compound & symmetry & theory & result \\
\hline
TbPtIn & P-62m & DFT (r2SCAN) & asymmetry parameter of the electric field gradient at In 0.99; In quadrupolar coupling magnitude 57.6 MHz; frequency of the uppermost In NQR line 8.78 MHz \\
LaPdAuSi2 & I-4m2 & DFT (r2SCAN) & asymmetry parameter of the electric field gradient at La 0.00; asymmetry parameter of the electric field gradient at Pd 0.00 \\
GdNi2O4 & Fd-3m & r2SCAN+U & asymmetry parameter of the electric field gradient at O 0.00; O quadrupolar coupling magnitude 3.75 MHz; frequency of the uppermost O NQR line 1.12 MHz \\
NbVPt6 & P4/mmm & DFT (r2SCAN) & asymmetry parameter of the electric field gradient at Nb 0.00; V-site Vzz 1.09 ×10²¹ V/m²; asymmetry parameter of the electric field gradient at V 0.00 \\
Ba6PtS & R-3 & DFT (r2SCAN) & asymmetry parameter of the electric field gradient at Ba 0.17; asymmetry parameter of the electric field gradient at S 0.00 \\
SrCo3Pd4O12 & Im-3 & r2SCAN+U & asymmetry parameter of the electric field gradient at O 0.62; O quadrupolar coupling magnitude 8.94 MHz; frequency of the uppermost O NQR line 2.52 MHz \\
CsMg4Mn6O15 & Im-3m & r2SCAN+U & asymmetry parameter of the electric field gradient at Mn 0.00; Mn quadrupolar coupling magnitude 17.1 MHz; frequency of the uppermost Mn NQR line 5.12 MHz \\
AlCr2Se4 & Fd-3m & DFT (r2SCAN) & asymmetry parameter of the electric field gradient at Se 0.00 \\